Calculated properties

Calculations on MnGa₂ in P1̄, No. 2 (gap: HSE06, wavelength: 365, period: 100, width: 30, height: 150) with r2SCAN+rVV10, with independent particles yield a film's refractive index n at 365 nm of 2.98 and a film's extinction coefficient k at 365 nm of 3.44.